r2SCAN predicts that BaMgAu2 in Pnma, no. 62 has a size of the Mg NMR quadrupolar coupling C_Q of 3.16 MHz and a highest-frequency Mg NQR line of 0.888 MHz.
r2SCAN gives ZrVGe in I4/mmm, no. 139 a size of the V NMR quadrupolar coupling C_Q of 1.30 MHz, a highest-frequency V NQR line of 0.259 MHz, a V_zz at the Ge nucleus of 0.23 ×10²¹ V/m², an asymmetry parameter η of the Ge EFG tensor of 0.00, a size of the Ge NMR quadrupolar coupling C_Q of 1.08 MHz and a highest-frequency Ge NQR line of 0.179 MHz.
r2SCAN gives SrNiP in P213, no. 198 a size of the Ni NMR quadrupolar coupling C_Q of 7.16 MHz, a highest-frequency Ni NQR line of 3.58 MHz, a V_zz at the P nucleus of -0.39 ×10²¹ V/m² and an asymmetry parameter η of the P EFG tensor of 0.00.
r2SCAN+rVV10 predicts that Ga2ZrF6 in C2/m, no. 12 has a size of the Zr NMR quadrupolar coupling C_Q of 7.01 MHz and a highest-frequency Zr NQR line of 1.91 MHz.
r2SCAN predicts that MnCuAu in I4mm, no. 107 has a size of the Cu NMR quadrupolar coupling C_Q of 9.78 MHz and a highest-frequency Cu NQR line of 4.89 MHz.
r2SCAN+U predicts that CsKNpCl6 in P-31c, no. 163 has a size of the K NMR quadrupolar coupling C_Q of 2.14 MHz, a highest-frequency K NQR line of 1.07 MHz, a V_zz at the Cl nucleus of 5.39 ×10²¹ V/m², an asymmetry parameter η of the Cl EFG tensor of 0.36, a size of the Cl NMR quadrupolar coupling C_Q of 10.6 MHz and a highest-frequency Cl NQR line of 5.43 MHz.
r2SCAN+rVV10 gives Ba2Ag3InBi4 in P-4m2, no. 115 a size of the In NMR quadrupolar coupling C_Q of 165 MHz and a highest-frequency In NQR line of 27.5 MHz.
r2SCAN+U predicts that BaTb2NiO5 in Immm has a size of the Ni NMR quadrupolar coupling C_Q of 51.4 MHz and a highest-frequency Ni NQR line of 25.7 MHz.
r2SCAN+U gives PbCuVO4(OH) in Pnma a size of the H NMR quadrupolar coupling C_Q of 0.227 MHz and a highest-frequency H NQR line of 0.171 MHz.
r2SCAN predicts that Y3Mg3IrPdCu in P-6 has a size of the Cu NMR quadrupolar coupling C_Q of 5.18 MHz and a highest-frequency Cu NQR line of 2.59 MHz.
r2SCAN gives LaPt2As2 in I4/mmm, no. 139 a size of the As NMR quadrupolar coupling C_Q of 56.6 MHz and a highest-frequency As NQR line of 28.3 MHz.
r2SCAN predicts that TaO in Pm-3m, no. 221 has a size of the O NMR quadrupolar coupling C_Q of 1.23 MHz and a highest-frequency O NQR line of 0.368 MHz.
r2SCAN+U gives NaSrTiF6 in P212121, no. 19 a size of the Sr NMR quadrupolar coupling C_Q of 13.8 MHz, a highest-frequency Sr NQR line of 2.23 MHz, a V_zz at the Ti nucleus of 6.79 ×10²¹ V/m², an asymmetry parameter η of the Ti EFG tensor of 0.26, a size of the Ti NMR quadrupolar coupling C_Q of 40.5 MHz and a highest-frequency Ti NQR line of 8.62 MHz.
r2SCAN gives LaAgSbO in P4/nmm, no. 129 a size of the O NMR quadrupolar coupling C_Q of 0.172 MHz and a highest-frequency O NQR line of 0.052 MHz.
r2SCAN+U predicts that Ba2CuO2F2 in I4/mmm, no. 139 has a size of the Cu NMR quadrupolar coupling C_Q of 27.2 MHz, a highest-frequency Cu NQR line of 13.6 MHz, a V_zz at the O nucleus of 14.3 ×10²¹ V/m², an asymmetry parameter η of the O EFG tensor of 0.39, a size of the O NMR quadrupolar coupling C_Q of 8.83 MHz and a highest-frequency O NQR line of 2.57 MHz.
r2SCAN+U gives BaMn4O8 in I4/m, no. 87 a size of the Mn NMR quadrupolar coupling C_Q of 10.1 MHz and a highest-frequency Mn NQR line of 2.87 MHz.